{"compound": "CuAg2O", "space_group": "C2/m, monoclinic", "method": "DFT-PBEsol", "unit cell volume [Å³]": 213.4, "number of atoms in the cell": 16}
{"compound": "NiMn", "space_group": "P4/mmm, tetragonal", "method": "r²SCAN+rVV10", "unit-cell volume (2 atoms) [Å³]": 23.58}
{"compound": "WS3", "space_group": "P6/mmm", "method": "DFT-PBEsol", "unit cell volume (Z = 3) [Å³]": 327.7, "volume per atom [Å³]": 27.30}
{"compound": "LaAgIn3", "space_group": "I4mm, tetragonal", "method": "MACE-MPA-0 (machine-learned potential)", "volume of the conventional unit cell (Z = 2) [Å³]": 260.7}
{"compound": "GaSiAs", "space_group": "P3m1, trigonal", "method": "DFT-r2SCAN", "unit cell volume (Z = 2) [Å³]": 131.1}
{"compound": "AgAu5Ga2Bi2", "space_group": "P3m1", "method": "DFT-PBEsol", "cell volume [Å³]": 220.8, "number of atoms in the cell": 10, "volume per atom [Å³]": 22.08}
{"compound": "AsP", "space_group": "R3m, rhombohedral", "method": "r²SCAN+rVV10", "cell volume (hexagonal axes) [Å³]": 162.8, "number of atoms in the cell": 6, "volume per atom [Å³]": 27.13}
{"compound": "delta-TiH2", "space_group": "Fm-3m", "method": "DFT-PBE", "conventional cell volume [Å³]": 86.03, "number of formula units Z": 4}
{"compound": "TaW2C2", "space_group": "R-3m, rhombohedral", "method": "optPBE-vdW", "volume of the unit cell (hexagonal axes) [Å³]": 182.8, "number of atoms in the cell": 15, "volume per atom [Å³]": 12.19}
{"compound": "NiCo2Ga3", "space_group": "P4/mmm", "method": "DFT-HSE06", "conventional cell volume (Z = 1) [Å³]": 69.91}
{"compound": "Y5PtS4", "space_group": "I4/mmm", "method": "DFT-r2SCAN", "cell volume [Å³]": 440.0, "number of formula units Z": 2}
{"compound": "Fe7Pd", "space_group": "Cmmm, orthorhombic", "method": "DFT-PBE", "unit cell volume (Z = 2) [Å³]": 196.4}